r2SCAN+rVV10 gives Mg$_{2}$CdSb$_{2}$ (space group P3m1) a Cd 4d PDOS per atom integrated over occupied states of 10, an occupied Cd 4d band centre relative to the VBM of -9.27 eV, a Sb 5s PDOS per atom integrated over occupied states of 1.8, an occupied Sb 5s band centre relative to the VBM of -9.47 eV, a Sb 5p PDOS per atom integrated over occupied states of 4.8 and an occupied Sb 5p band centre relative to the VBM of -2.59 eV.
r²SCAN predicts that Zr2Nb3Ge4 (space group P21/c) has a Ge 4p PDOS per atom integrated over occupied states of 2.9 and an occupied Ge 4p band center relative to the Fermi level of -3.80 eV.